We ran r2SCAN on pyrite-type magnesium ditelluride and found that its volume of the unit cell (12 atoms) is 354.5 Å³ and its volume per atom is 29.54 Å³.
We ran EAM (force field) on TaCo6Cu (P4/mmm) and found that its volume of the unit cell is 94.86 Å³ and its number of atoms in the cell is 8.
When Zr3Br4Cl2 (P3m1) is calculated with r2SCAN+rVV10, the volume of the unit cell is 218.8 Å³, the number of formula units Z is 1 and the volume per atom is 24.31 Å³.
We ran PBEsol on rhombohedral Ti$_{2}$Cr$_{2}$C$_{3}$N (R$\bar{3}$m) and found that its volume of the unit cell (hexagonal axes) is 212.0 Å³ and its number of atoms in the cell is 24.